Simulation summary

CsKNiF6 [F-43m] by MACE-MPA-0 (machine-learned potential) → unit cell volume (36 atoms) 677.7 Å³
LiCrPBr [P3m1] by DFT-PBEsol → unit cell volume (4 atoms) 69.46 Å³
LaRuSi [P4/nmm] by r2SCAN+rVV10 → volume of the conventional unit cell 127.5 Å³, number of atoms in the cell 6, volume per atom 21.25 Å³
KPbIrH6 [F-43m] by SevenNet-0 (machine-learned potential) → unit cell volume (Z = 4) 440.2 Å³
Ta3Co [P4/mmm] by DFT (r2SCAN) → unit-cell volume (4 atoms) 64.13 Å³
CsRbBr2 [P4/mmm] by PET-MAD-S 1.6+D3(BJ) (machine-learned potential) → unit-cell volume 147.0 Å³, number of formula units Z 1, volume per atom 36.75 Å³
FeNb4C2S4 [P2/m] by DFT (r2SCAN) → unit cell volume (Z = 1) 164.7 Å³
LuSeCl [Pmmn] by r2SCAN+D4 → volume of the conventional unit cell 164.6 Å³, number of atoms in the cell 6, volume per atom 27.44 Å³
HgSnGePAs [Pm] by PET-MAD-S 1.6 (machine-learned potential) → unit cell volume 124.5 Å³, number of formula units Z 1, volume per atom 24.90 Å³
Sc4Ag4AlIn3 [Imm2] by PET-OMat-S (machine-learned potential) → conventional cell volume 496.7 Å³, number of formula units Z 2
Zr2Ag [I4/mmm] by vdW-DF2 → unit cell volume (6 atoms) 136.4 Å³, volume per atom 22.73 Å³
Ca4Hf4O11 [Pm] by DFT (r2SCAN) → unit cell volume (Z = 1) 254.2 Å³
RbVN2 [P4/nmm] by r2SCAN+rVV10 → conventional cell volume (Z = 2) 122.7 Å³
CoAlF6 [P-1] by r2SCAN+U → unit cell volume 89.60 Å³, number of atoms in the cell 8
WMo2 [P-3m1] by DFT-PBEsol → unit cell volume (3 atoms) 46.39 Å³
Mg2BeS2Se [I4mm] by DFT-PBEsol → unit cell volume (12 atoms) 201.4 Å³